Computed values

Hf$_{2}$Co$_{6}$B (space group Fm-3m, #225) by r²SCAN -> unit cell volume (Z = 4) 419.3 Å³